Calculated properties

Within r²SCAN, the (001) NbWNi$_6$ surface [Pmm2] is found to have an adsorption energy of whole H2S in r2SCAN of -0.97 eV.
CaTeO$_3$ [P2$_1$] was studied in r²SCAN, where its vibrational free energy (50 K) equals 59 meV/atom, its vibrational free energy (100 K) equals 56 meV/atom, its vibrational free energy (200 K) equals 43 meV/atom, its vibrational free energy (298 K) equals 22 meV/atom, its vibrational free energy (600 K) equals -81 meV/atom and its vibrational free energy (1000 K) equals -273 meV/atom.
Zr$_2$Pd$_9$Te [P4/mmm] was studied in r²SCAN, where its permittivity at 633 nm (ε1) equals 18 and its permittivity at 633 nm (ε2) equals 30.
C$_{18}$H$_{10}$Ca$_2$CuO$_{14}$ [P$\bar{1}$] was studied in HSE, where its theoretical least direct gap equals 3.58 eV.
Within r²SCAN, BaAg(SeO$_3$)$_2$ [C2/c] is found to have a hole mass (along b) of 6.8 m_e and a hole mass (at 21° from the normal to the bc plane) of 24 m_e.
Within r²SCAN, NbV$_2$W [P4/mmm] is found to have an electrons per atom (filled shells, Nb 4d) of 4.4, a band centre from the Fermi level (filled shells, Nb 4d) of -1.84 eV, an electrons per atom (filled shells, V 3d) of 3.9, a band centre from the Fermi level (filled shells, V 3d) of -1.47 eV, an electrons per atom (filled shells, W 5d) of 5.0 and a band centre from the Fermi level (filled shells, W 5d) of -2.18 eV.
Within HISS, NbPt$_2$Cu [P4/mmm] is found to have a volume of 14.8 Å³/atom.
NiTi(PO$_4$)$_2$ [P2$_1$/m] was studied in r²SCAN+U, where its mean Bader basin volume (Ni) equals 9.3 Å³, its mean Bader basin volume (Ti) equals 7.1 Å³, its mean Bader basin volume (P) equals 2.8 Å³ and its mean Bader basin volume (O) equals 14.4 Å³.
Within r²SCAN, BaCa$_3$Al$_8$ [P3m1] is found to have a formation energy of -0.29 eV/atom.
wolframite-type InVO$_4$ (under biaxial strain of +0.75% in the (100) plane) was studied in r²SCAN, where its lowest optical phonon at the zone centre (negative if imaginary) equals 89.37 cm⁻¹, its mean electronic relative permittivity equals 6.158 and its long-wavelength refractive index (mean over directions) equals 2.482.
Within r²SCAN, the (112) CdSbP surface [I2$_1$2$_1$2$_1$] (remark: perhaps lowered by a distortion) is found to have a surface energy of 0.50 J/m2.
Within WC, PbHg$_2$SeTe$_2$ [Cm] is found to have a volume of 35.4 Å³/atom.
Pr$_2$Zr$_2$O$_7$ pyrochlore was studied in r²SCAN, where its formation energy equals -3.73 eV/atom.
Within r²SCAN+U, AcCrUO$_6$ [P$\bar{3}$1c] is found to have a field gradient Vzz (O) of 2.96 ×10²¹ V/m², a field gradient's asymmetry (O) of 0.59, a quadrupole coupling size (O) of 1.83 MHz and a highest NQR line (O) of 0.519 MHz.
NdNiGe$_3$ [Cmmm] was studied in r²SCAN, where its shear modulus equals 72 GPa and its Young's modulus equals 175 GPa.
Within r²SCAN+U, MgCo2F6 [R3] is found to have a Neel temperature of 8.3 K, a mean field temperature of 12 K, a Curie Weiss temperature of -8.5 K, a magnon bandwidth of 2.5 meV and a fastest magnon speed of 0.62 km/s.